compound & space group & method & remark & energy of mixing ΔE_mix (reference states: Ba₂NH and Sr₂NH, both in space group P3̄m1) [meV atom⁻¹] \\
\hline
trigonal BaSr₅N₃H₃ & P31m & LDA (VWN) & doubtful: it includes the strain energy of another functional's geometry & 2.065 \\